Computed values

With Boltzmann equation in r2SCAN+rVV10, we obtain for Sr₅Sn₂As₆ (Pbam, No. 55) a wave-like tunneling fraction of the lattice thermal conductivity at 300 K from the Boltzmann transport equation with r2SCAN of 8.58 %, a r2SCAN Boltzmann-transport lattice thermal conductivity anisotropy (highest/lowest direction) at 300 K of 2.17, a minimum principal component of κph(300 K) from the BTE at the r²SCAN level of 1.34 W/m-K, a mean relative phonon linewidth at 300 K (BTE, r2SCAN) of 1.52 % and an average κ_lat (r2SCAN+vdW, 300 K) of 1.87 W/m-K.

With DFT (r2SCAN), we obtain for rubidium superoxide (RbO₂) (Immm, No. 71) a nearest-neighbour O–O distance of 1.33 Å and a minimum rubidium–oxygen bond distance d_min of 2.83 Å.

Calculations on copper diselenite (CuSe₂O₅) (C2/c, No. 15) with r2SCAN+rVV10 yield a conduction-band effective mass at 32° from the normal to the (001) plane of 4.5 m_0, an electron effective mass at 32° from the a axis of 8.9 m_0 and an effective mass of electrons along the crystallographic b axis of 11 m_0.

With hybrid DFT (HSE06), we obtain for Ga2Te3 (P61) a calculated direct band gap of 1.43 eV.

With r2SCAN+rVV10, we obtain for Ag2CdGeTeSe3 (Cm) a C11 of 74.5 GPa, a C12 of 30.3 GPa, a C13 of 42.8 GPa, a C22 of 67.5 GPa, a C23 of 40.3 GPa and a C33 of 58.3 GPa.

Calculations on Sc4FeAu3 (P4/mmm) with DFT (r2SCAN) yield a Curie temperature of 567 K, a mean-field transition temperature TMF of 1080 K and a Weiss temperature of 1080 K.

With DFT (r2SCAN), we obtain for La₆SnSb (P4/mmm, No. 123) a volume-specific absorption cross-section σ_abs/V of a small sphere in H₂O (400–700 nm) of 20 μm²/μm³ and a volume-specific absorption cross-section σ_abs/V of a small sphere in H₂O (700–1350 nm) of 4.9 μm²/μm³.

Calculations on InHAt₂ (P6₃/mmc, No. 194) with rVV10 yield a volume per atom of 29.1 Å3/atom.

Calculations on mobile holes (h⁺) in KCu₃Te₂ (C2/m, No. 12) with r2SCAN+SOC (remark: The undoped crystal's own electrons and holes change the coefficient by 10 μV/K or more up to 10¹⁸ per cm³ at 900 K, and the second set's often at heavier doping and lower temperature too. Those values hang on the gap, and on giving electrons and holes the same relaxation time. r2SCAN usually makes a gap too narrow. HSE06 gives these bands a gap of 1.28 eV) yield a thermoelectric power (TEP) at 900 K with doping of 1e+19 per cubic centimetre of 443 μV K⁻¹, a thermoelectric power (TEP) at 900 K with doping of 1e+20 per cubic centimetre of 252 μV K⁻¹ and a thermoelectric power (TEP) at 900 K with doping of 1e+21 per cubic centimetre of 88 μV K⁻¹.

With r2SCAN+rVV10 shifted to the HSE06 gap, we obtain for BaSr₃S₄ (Cmmm, No. 65) a lowest photon energy with direct absorption coefficient α_dir ≥ 1 μm⁻¹ of 3.62 eV, a calculated optical absorption onset relative to Eg of 0.33 eV, a lowest photon energy with direct absorption coefficient α_dir ≥ 10 μm⁻¹ of 3.88 eV, a direct optical absorption coefficient α at λ = 589 nm of 0.00 per μm and a η_max of an ideal 0.5 μm thick solar cell (direct transitions only) of 0.9 %.

With r2SCAN+rVV10 with HSE06 band edges, we obtain for Zr(0001) [P6₃/mmc] on a Ge₂Sb₂Te₅(0001) [P-3m1] substrate (remark: this method failed a lab check: a barrier's change between two metals on one substrate) an Ec − EF at the interface of 0.03 eV and an EF − Ev at the interface of 0.30 eV.

Calculations on LiMg2Al2PTe4 (C2) with evGW0 yield a calculated VBM–CBM gap of 3.63 eV.

With PET-OMAD-S (machine-learned potential), we obtain for ZrTaAu₈ (Cmmm, No. 65) an E_form of -0.18 eV/atom.

With DFT (r2SCAN), we obtain for Sc4Ni3Pd (R-3m) (remark: metallic, and in good metals electrons carry most of the heat) a Pugh's ductility index (B/G) of 2.56, a compressional wave velocity of 5.49 km s⁻¹, a sound velocity vT (shear mode) of 2.78 km s⁻¹, an average sound velocity of 3.11 km s⁻¹, a θD of 367 K and a κph,min of 0.96 W/m-K.

With DFT (r2SCAN), we obtain for Cd₂Zn₃S₂Se₃ (Imm2, No. 44) (under uniaxial strain of -0.75% in the [010] direction) a lowest zone-center optical phonon frequency (negative if imaginary) of 33.85 cm-1, an ε∞ (isotropic average) of 6.130 and a direction-averaged n(0) of 2.476.

Calculations on RbSmGaH₇ (I4/mmm, No. 139) with DFT (r2SCAN) yield a D_calc of 3.12 g/cm³ and an E_compound − E_competing phases of 269 meV per atom.

With DFT (r2SCAN), we obtain for YScO3 (P63/mmc) a Pugh's ductility index (B/G) of 2.18, a compressional wave velocity of 7.70 km s⁻¹, a sound velocity vT (shear mode) of 4.11 km s⁻¹, an average sound velocity of 4.59 km s⁻¹, a θD of 573 K and a κph,min of 1.6 W/m-K.

With hybrid DFT (HSE06), we obtain for SbPCl₄F₆ (P4/n, No. 85) a calculated VBM–CBM gap of 6.40 eV.

Calculations on Ta5Sb4 (I4/m) with DFT (r2SCAN) yield an average second-order on-site IFC of Ta atoms of 206 N/m and an average second-order on-site IFC of Sb atoms of 181 N/m.

Calculations on bis(hydrazine)manganese(II) chloride (MnN₄H₈Cl₂) (C2/m, No. 12) with r2SCAN+rVV10 yield a single-axis rms displacement u_rms (Mn, 298 K) of 0.131 Å, a single-axis rms displacement u_rms (N, 298 K) of 0.136 Å, a single-axis rms displacement u_rms (H, 298 K) of 0.209 Å and a single-axis rms displacement u_rms (Cl, 298 K) of 0.138 Å.

With DFT (r2SCAN), we obtain for BaCa₃Al₈ (P3m1, No. 156) an E_form of -0.29 eV/atom.

With DFT (PBEsol), we obtain for a film, in (10-10) orientation, of Co₂Ni₂Cu (approximately 8 Å thick, indexed in the unit cell of the ordered structure) a total magnetic moment per atom of 0.92 Bohr magnetons per atom.

With r2SCAN+rVV10, we obtain for Sr4RhBr3 (P2/c) a minimum strontium–rhodium bond distance d_min of 2.84 Å and a minimum strontium–bromine bond distance d_min of 3.11 Å.

With DFT (r2SCAN), we obtain for Cr₃Mn₈Si₈ (Pnma, No. 62) a B0 of 133 GPa.

Calculations on Si₃Ge(210) [P-4m2] [diamond structure (310)] on a KNdS₂(10-14) [R-3m] substrate with r2SCAN+rVV10 yield an interfacial work of separation of 0.617 J/m^2, a shortest nearest-neighbor distance across the interface of 2.20 Å and an interface dipole of 1.44 eV.

With r2SCAN+U, we obtain for SmMnTeO₆ (Cc, No. 9) a minimum tellurium–oxygen bond distance d_min of 1.89 Å, a minimum manganese–oxygen bond distance d_min of 1.93 Å and a minimum samarium–oxygen bond distance d_min of 2.32 Å.

With DFT (r2SCAN), we obtain for Pd₃AgS (Pma2, No. 28) a palladium 4d density of states at the Fermi energy per eV per palladium atom of 0.43, a silver 4d density of states at the Fermi energy per eV per silver atom of 0.039 and a sulfur 3p density of states at the Fermi energy per eV per sulfur atom of 0.52.

Calculations on RbAcPdO3 (C2/m) with DFT (r2SCAN) yield a minimum palladium–oxygen bond distance d_min of 2.04 Å, a minimum actinium–oxygen bond distance d_min of 2.51 Å and a minimum rubidium–oxygen bond distance d_min of 2.90 Å.

Calculations on KDP (KH₂PO₄) (Cc, No. 9) with DFT (r2SCAN) yield an effective mass of electrons along the crystallographic b axis of 0.52 m_0, a conduction-band effective mass at 2° from [10−1] of 0.54 m_0 and a conduction-band effective mass at 9° from [101] of 0.55 m_0.

Calculations on Rb3BiSb2O6 (P-3m1) with DFT (r2SCAN) yield an average QTAIM charge of Rb of 0.84 e, an average QTAIM charge of Bi of 2.06 e, an average QTAIM charge of Sb of 1.71 e and an average QTAIM charge of O of -1.33 e.

With r2SCAN+U shifted to the HSE06 gap, we obtain for MnV₂O₄ (P2₁/c, No. 14) a calculated optical absorption onset relative to Eg of 0.14 eV, a lowest photon energy with direct absorption coefficient α_dir ≥ 10 μm⁻¹ of 2.94 eV, a direct optical absorption coefficient α at λ = 589 nm of 0.00 per μm and a η_max of an ideal 0.5 μm thick solar cell (direct transitions only) of 8.0 %.

With DFT (r2SCAN), we obtain for ZnSnO₂ (C2/m, No. 12) (at 300 kelvin) a median group velocity of heat-carrying phonons along the direction of highest thermal conductivity of 1.7 km s⁻¹ and a median τ of heat-carrying phonons along the κ_max direction of 3.8 ps.